Computed values

## RuCo8 (I4/mmm)
PBEsol+DMFT results
Sommerfeld coefficient: 95.94 mJ/(mol K²)

## Na2VS2F (C2/m), +2.25% [010]/[100] shear strain
PBEsol+DMFT results
Sommerfeld coefficient: 11.892 mJ/(mol K²)

## C14H16Cu2N8S4 (P-1), under an applied pressure of 1.5 GPa
PBEsol+DMFT results
remark: doubtful: the differences between the cells may be largely numerical noise or rounding
Sommerfeld coefficient: 25.87 mJ/(mol K²)

## Sc2RuAl (P4/mmm), at 1.5 GPa
PBEsol+DMFT results
Sommerfeld coefficient: 3.964 mJ/(mol K²)

## Ti2TaBi (P4/mmm)
PBEsol+DMFT results
Sommerfeld coefficient: 8.460 mJ/(mol K²)

## Ta3Ni (Pm-3n)
PBEsol+DMFT results
Sommerfeld coefficient: 8.060 mJ/(mol K²)

## molybdenum diarsenide (MoAs2) (P21)
PBEsol+DMFT results
Sommerfeld coefficient: 1.746 mJ/(mol K²)

## LiScPdGe (P-43m), (111)-plane biaxial strain: -1.5%
PBEsol+DMFT results
Sommerfeld coefficient: 5.752 mJ/(mol K²)

## ZrFeBC (P4/nmm)
PBEsol+DMFT results
remark: not the ground state
Sommerfeld coefficient: 13.592 mJ/(mol K²)

## NiAu2Sn4 (R-3m), with the lattice vectors of PdAu2Sn4
PBEsol+DMFT results
Sommerfeld coefficient: 8.428 mJ/(mol K²)

## RuZnGaAl (F-43m)
PBEsol+DMFT results
Sommerfeld coefficient: 5.084 mJ/(mol K²)

## Hf3ZrTi2N6 (P4/mmm)
PBEsol+DMFT results
Sommerfeld coefficient: 12.16 mJ/(mol K²)

## La2Co4Ge3As (Amm2), on the lattice of La2Co4Sb3As
PBEsol+DMFT results
Sommerfeld coefficient: 69.17 mJ/(mol K²)

## WMo2O8 (P-3m1), sheet, 2 layers
PBEsol+DMFT results
Sommerfeld coefficient: 7.55 mJ/(mol K²)

## Mn4Fe (I4/m)
PBEsol+DMFT results
Sommerfeld coefficient: 89.90 mJ/(mol K²)

## Nb2Ag (I4/mmm)
PBEsol+DMFT results
Sommerfeld coefficient: 5.328 mJ/(mol K²)

## Ni5Sn (Cmmm)
PBEsol+DMFT results
Sommerfeld coefficient: 30.726 mJ/(mol K²)

## NbSiAs (P4/nmm), (110)-plane biaxial strain: -3%
PBEsol+DMFT results
Sommerfeld coefficient: 1.191 mJ/(mol K²)

## MgSc2Pd3 (P4/mmm)
PBEsol+DMFT results
Sommerfeld coefficient: 7.038 mJ/(mol K²)

## Zr2PdP3 (P-4m2)
PBEsol+DMFT results
Sommerfeld coefficient: 4.566 mJ/(mol K²)

## NiIn2 (Fm-3m), (001)-plane biaxial strain: +2%
PBEsol+DMFT results
Sommerfeld coefficient: 3.657 mJ/(mol K²)

## NiBiSe, (001) thin film, thickness t ≈ 9 Å
PBEsol+DMFT results
Sommerfeld coefficient: 4.998 mJ/(mol K²)

## Co2Ni3Pd3 (P2/m)
PBEsol+DMFT results
Sommerfeld coefficient: 182.40 mJ/(mol K²)

## La4RuIr(100) slab (Cmmm), slab thickness = 4.7 Å
PBEsol+DMFT results
Sommerfeld coefficient: 11.058 mJ/(mol K²)

## ZrNi4Sb (F-43m), (001)-plane biaxial strain: +1.2%
PBEsol+DMFT results
Sommerfeld coefficient: 43.500 mJ/(mol K²)

## Ta5W4Ni (P4/mmm)
PBEsol+DMFT results
Sommerfeld coefficient: 22.52 mJ/(mol K²)

## VW2 (C2/m)
PBEsol+DMFT results
Sommerfeld coefficient: 4.107 mJ/(mol K²)

## Hf6CrSn2 (P-62m)
PBEsol+DMFT results
Sommerfeld coefficient: 21.861 mJ/(mol K²)

## manganese tetraboride (MnB4) (Pnnm), [100] axis strained by +2.25%, remaining dimensions unchanged
PBEsol+DMFT results
Sommerfeld coefficient: 8.330 mJ/(mol K²)

## MoAgPt (I4mm), with the lattice vectors of MoRhPt
PBEsol+DMFT results
Sommerfeld coefficient: 3.972 mJ/(mol K²)

## niobium monosulfide (NbS) (P-6m2)
PBEsol+DMFT results
Sommerfeld coefficient: 3.652 mJ/(mol K²)

## beta-dichromium nitride (Cr2N), under an applied pressure of 16 GPa
PBEsol+DMFT results
Sommerfeld coefficient: 11.430 mJ/(mol K²)